First-principles data

Calculations on triclinic TlNp2Br8 (P-1, No. 2) with r²SCAN+U yield a states at the Fermi level of 0.31 per eV per atom.

With r²SCAN, we obtain for trigonal ScPd3Ga2 (P-3m1, No. 164) a states at the Fermi level of 0.40 per eV per atom.

With r²SCAN, we obtain for cubic IrPt7 (Fm-3m, No. 225) a states at the Fermi level of 1.80 per eV per atom.

With r²SCAN, we obtain for monoclinic Mg3ZnAl (C2/m, No. 12) a states at the Fermi level of 0.31 per eV per atom.

Calculations on orthorhombic MgNi2Ge (Cmcm, No. 63) with r²SCAN yield a states at the Fermi level of 0.32 per eV per atom.

With r²SCAN, we obtain for cubic Laves phase NbCo2 a states at the Fermi level of 0.69 per eV per atom.

With r²SCAN, we obtain for tetragonal Sr2Ag7In (P-4m2, No. 115) a states at the Fermi level of 0.36 per eV per atom.

Calculations on orthorhombic Sr2Ag5In4 (Fmmm, No. 69) with r²SCAN yield a states at the Fermi level of 0.38 per eV per atom.

Calculations on Ag4PdF5 (I4/m) with r²SCAN yield a states at the Fermi level of 0.12 per eV per atom.

Calculations on monoclinic Ti4Ta2Al3C3 (C2/c, No. 15) with r²SCAN yield a states at the Fermi level of 0.35 per eV per atom.

Calculations on orthorhombic BaCu3 (Pmmn, No. 59) with r²SCAN yield a states at the Fermi level of 0.40 per eV per atom.

With r²SCAN, we obtain for tetragonal MnPd5Ge (P4/mmm, No. 123) a states at the Fermi level of 0.28 per eV per atom.

Calculations on Mg4In10Ga (I4/m) with r²SCAN yield a states at the Fermi level of 0.40 per eV per atom.

Calculations on monoclinic Co2Ge3 (C2/c, No. 15) with r²SCAN yield a states at the Fermi level of 0.32 per eV per atom.

Calculations on orthorhombic Co6NiPt5 (Immm, No. 71) with r²SCAN yield a states at the Fermi level of 0.65 per eV per atom.

Calculations on tetragonal Zr2VZnN (P4/mmm, No. 123) with r²SCAN yield a states at the Fermi level of 0.16 per eV per atom.

Calculations on Sc4Zn3Si (R-3m) with r²SCAN yield a states at the Fermi level of 0.65 per eV per atom.

With r²SCAN, we obtain for Zr3Rh2PdZn2Al (Amm2) a states at the Fermi level of 0.74 per eV per atom.

With r²SCAN, we obtain for hexagonal Sr4Ag9In13 (P-6m2, No. 187) a states at the Fermi level of 0.42 per eV per atom.

Calculations on tetragonal Sc4AgAl3 (P4/mmm, No. 123) with r²SCAN yield a states at the Fermi level of 0.71 per eV per atom.

Calculations on Y2RhAgAl4 (Amm2) with r²SCAN yield a states at the Fermi level of 0.41 per eV per atom.

With r²SCAN, we obtain for hexagonal GaTaSe2 (P-6m2, No. 187) a states at the Fermi level of 0.38 per eV per atom.

Calculations on tetragonal Sc3MgZn4 (I4/mmm, No. 139) with r²SCAN yield a states at the Fermi level of 0.40 per eV per atom.

With r²SCAN, we obtain for hexagonal CuGa (P6/mmm, No. 191) a states at the Fermi level of 0.31 per eV per atom.

With r²SCAN, we obtain for Z-phase CrNbN a states at the Fermi level of 0.41 per eV per atom.

With r²SCAN, we obtain for tetragonal Y2AuZn (P4/mmm, No. 123) a states at the Fermi level of 0.53 per eV per atom.

With r²SCAN, we obtain for monoclinic Ca4IrCu (C2/c, No. 15) a states at the Fermi level of 0.51 per eV per atom.

With r²SCAN, we obtain for monoclinic Sc5Zr (Cm, No. 8) a states at the Fermi level of 0.90 per eV per atom.

With r²SCAN+U+rVV10, we obtain for monoclinic Fr3Mn2Cl8 (C2/m, No. 12) a states at the Fermi level of 0.46 per eV per atom.

Calculations on monoclinic Pd4CuIn (C2/m, No. 12) with r²SCAN yield a states at the Fermi level of 0.35 per eV per atom.

With r²SCAN, we obtain for Cu2NbGe (P4/mmm) a states at the Fermi level of 0.38 per eV per atom.

Calculations on tetragonal BaNiN (P4/mmm, No. 123) with r²SCAN yield a states at the Fermi level of 0.40 per eV per atom.